Calculated properties

DFT-r2SCAN run on Ag₃F₁₂Sb (space group P1̄) finished: mean Bader basin volume (Ag) = 14.7 Å³, mean Bader basin volume (Sb) = 8.2 Å³, mean Bader basin volume (F) = 15.2 Å³
DFT-r2SCAN run on MoO₆Sr₂Zn (space group C2/m) finished: mean Bader basin volume (Sr) = 15.8 Å³, mean Bader basin volume (Zn) = 8.3 Å³, mean Bader basin volume (Mo) = 8.2 Å³, mean Bader basin volume (O) = 12.7 Å³
DFT-r2SCAN run on C15b Cu₅Zr finished: mean Bader basin volume (Zr) = 13.6 Å³, mean Bader basin volume (Cu) = 13.2 Å³
r2SCAN+rVV10 run on AsBa₂ClS₃ (space group Pnma) finished: mean Bader basin volume (Ba) = 26.5 Å³, mean Bader basin volume (As) = 20.4 Å³, mean Bader basin volume (S) = 29.2 Å³, mean Bader basin volume (Cl) = 33.4 Å³
r2SCAN+U+rVV10 run on VS2F5 (space group P1) finished: mean Bader basin volume (V) = 6.7 Å³, mean Bader basin volume (S) = 22.4 Å³, mean Bader basin volume (F) = 14.7 Å³
DFT-r2SCAN run on Ba3Ni4In4 (space group I-43m) finished: mean Bader basin volume (Ba) = 27.6 Å³, mean Bader basin volume (Ni) = 17.1 Å³, mean Bader basin volume (In) = 28.8 Å³
r2SCAN+rVV10 run on Ag₃BaS₃ (space group P6₃/m) finished: mean Bader basin volume (Ag) = 23.1 Å³, mean Bader basin volume (Ba) = 25.5 Å³, mean Bader basin volume (S) = 25.1 Å³
DFT-r2SCAN run on B₂F₂O₃Pb (space group P31m) finished: mean Bader basin volume (Pb) = 20.6 Å³, mean Bader basin volume (B) = 1.1 Å³, mean Bader basin volume (O) = 12.4 Å³, mean Bader basin volume (F) = 11.8 Å³
DFT-r2SCAN run on AsFr₄Tl₅ (space group I4) finished: mean Bader basin volume (Fr) = 53.0 Å³, mean Bader basin volume (Tl) = 48.3 Å³, mean Bader basin volume (As) = 37.9 Å³
DFT-r2SCAN run on B₁₅K₇O₃₀SrY₂ (space group R32) finished: mean Bader basin volume (K) = 20.8 Å³, mean Bader basin volume (Sr) = 18.7 Å³, mean Bader basin volume (Y) = 12.8 Å³, mean Bader basin volume (B) = 1.6 Å³, mean Bader basin volume (O) = 17.4 Å³
r2SCAN+rVV10 run on C₇H₈O₂S₂ (space group P2₁/c) finished: mean Bader basin volume (C) = 9.5 Å³, mean Bader basin volume (H) = 6.1 Å³, mean Bader basin volume (O) = 16.8 Å³, mean Bader basin volume (S) = 18.1 Å³
DFT-r2SCAN run on B₇MnY₃ (space group Cmcm) finished: mean Bader basin volume (Y) = 13.7 Å³, mean Bader basin volume (Mn) = 10.2 Å³, mean Bader basin volume (B) = 10.7 Å³